- Cd4Pd2GaAl [P-6m2, hexagonal], +2.4% equibiaxial strain in (0001): r2SCAN lattice constant a 4.506 Å, c-axis lattice parameter 8.666 Å, crystal density 8.272 g cm⁻³, nearest-neighbor distance averaged over all atoms 2.724 Å, shortest Pd–neighbor distance in the first coordination shell 2.602 Å, longest Pd–neighbour distance in the first coordination sphere 3.003 Å
- C4H8Li2O8 [P-1, triclinic]: r²SCAN+rVV10 effective hole mass 2° away from the [1−1−1] direction 1.2 m_e, effective hole mass 22° away from the [11−1] direction 30 m_e